Simulation summary

| formula | space group | theory | result |
|---|---|---|---|
| Ag3IBr2 | P-3m1 | RPBE | conventional cell volume (Z = 1) 171.6 Å³ |
| BaAl2Si2 | Cmcm | r2SCAN meta-GGA | cell volume (Z = 4) 479.2 Å³; volume per atom 23.96 Å³ |
| ZrV3Ru4 | P4/mmm | DFT (PBEsol) | unit cell volume (8 atoms) 113.1 Å³; volume per atom 14.13 Å³ |
| NaMgBiI6 | P312 | HSE06 hybrid DFT | conventional cell volume 363.9 Å³; number of formula units Z 1 |
| B4N3P | P-6m2 | rev-vdW-DF2 | unit cell volume 85.81 Å³; number of formula units Z 1; volume per atom 10.73 Å³ |
| MnIn2VCl6 | P-1 | r2SCAN+U | unit cell volume (10 atoms) 248.3 Å³ |
| RbBO2 | R-3c | PBE0 | unit cell volume (hexagonal axes) 1194 Å³; number of formula units Z 18 |
| CrB-type YSi | Cmcm | DFT (PBE) | volume of the unit cell 173.4 Å³; number of atoms in the cell 8 |